Calculated properties

With r²SCAN+rVV10, we obtain for monoclinic VS2Br2 [C2/m] an electron mass (along [10−1]) of 3.1 m_e, an electron mass (at 4° from [101]) of 7.4 m_e and an electron mass (along b) of 8.6 m_e. Calculations on rhombohedral Tl2MnSnF6 [R-3] with r²SCAN+U yield an electron mass (in the ab plane) of 1.3 m_e and an electron mass (along c) of 0.64 m_e. Calculations on orthorhombic osmium tetrabromide (OsBr4) [Pbca] with r²SCAN+rVV10 yield an electron mass (along a) of 3.0 m_e. Calculations on Fr3RbNa2Bi2 [P3m1] with r²SCAN+rVV10 yield an electron mass (in the ab plane) of 0.091 m_e and an electron mass (along c) of 0.13 m_e. Calculations on tetragonal Ba2MnNbO6 [I4/mmm] with r²SCAN+U yield an electron mass (in the ab plane) of 0.35 m_e. With r²SCAN+rVV10, we obtain for orthorhombic K2AgAlAs2 [Ibam] an electron mass (along c) of 0.14 m_e, an electron mass (along b) of 0.17 m_e and an electron mass (along a) of 0.20 m_e. Calculations on tetragonal Sr2Ca2As2O [I4/mmm] with r²SCAN+rVV10 yield an electron mass (in the ab plane) of 0.21 m_e and an electron mass (along c) of 1.0 m_e. With r²SCAN+U, we obtain for tetragonal Ac2FeCrO6 [P4/mmm] an electron mass (in the ab plane) of 3.9 m_e. Calculations on monoclinic SbAsO4 [C2/c] with r2SCAN meta-GGA yield an electron mass (along c) of 0.48 m_e, an electron mass (along b) of 0.89 m_e and an electron mass (normal to the bc plane) of 5.0 m_e. Calculations on orthorhombic Ac2MgH8 [Imm2] with r2SCAN meta-GGA yield an electron mass (along b) of 0.35 m_e, an electron mass (along a) of 0.55 m_e and an electron mass (along c) of 0.63 m_e. With r2SCAN meta-GGA, we obtain for tetragonal BaNd2In2O7 [P42/mnm] an electron mass (in the ab plane) of 0.35 m_e and an electron mass (along c) of 0.47 m_e. Calculations on monoclinic SrCaGaGeN [P21/m] with r2SCAN meta-GGA yield an electron mass (along b) of 0.39 m_e, an electron mass (at 29° from the normal to the ab plane) of 0.54 m_e and an electron mass (at 29° from a) of 2.5 m_e. Calculations on monoclinic strontium ferrate(IV) (SrFeO3) [C2/m] with r²SCAN+U yield an electron mass (at 2° from the normal to the ab plane) of 11 m_e, an electron mass (at 2° from a) of 32 m_e and an electron mass (along b) of 37 m_e. Calculations on β-barium metaphosphate with r2SCAN meta-GGA yield an electron mass (along b) of 0.48 m_e, an electron mass (along a) of 0.49 m_e and an electron mass (along c) of 0.53 m_e. With r2SCAN meta-GGA, we obtain for monoclinic PuVO5 [C2/c] an electron mass (at 3° from c) of 5.4 m_e, an electron mass (at 3° from the normal to the bc plane) of 24 m_e and an electron mass (along b) of 34 m_e. With r2SCAN meta-GGA, we obtain for orthorhombic CsGeON [Pca21] an electron mass (along c) of 0.27 m_e, an electron mass (along a) of 0.33 m_e and an electron mass (along b) of 0.52 m_e.